1. SnTl₄S₄ in P2₁/c: HSE theoretical band gap E_g 2.49 eV [experiment: band gap 1.31 eV]
2. NbBaSbO₆ in P3̄1c, Ti substituting for Nb: r2SCAN with HSE06 band edges N_unpaired (q = +1) 0.00, N_unpaired (q = 0) 1, N_unpaired (q = -1) 0.00
3. Cu2ZnSiSe4 in Pmn21, Zn 2p3/2 core level: HSE binding energy E_B (E_VBM = 0) 1019.08 eV
4. PtPd₅Ba₁₂ in C2/m: r2SCAN+rVV10 incompressibility 14 GPa
5. BiCaBaSbO₆ in R3: r²SCAN (remark: without LO-TO splitting) highest-frequency Γ mode without LO–TO splitting 670 cm⁻¹
6. GaFeY₄ in P1̄: r²SCAN Fermi-level density of states 0.67 per eV per atom
7. orthorhombic distrontium germanide, (100) surface plane, Sr-terminated, with Sr and 2 Ge beneath, from the bulk band edges: HSE surface EA 1.54 eV
8. Ti₂LaKO₆ in P4/mmm, neutral Ti vacancy, 40-atom cell, from the pure elements: vdW-DF-cx (remark: doubtful: it includes the strain energy of another functional's geometry) formation energy 14.98 eV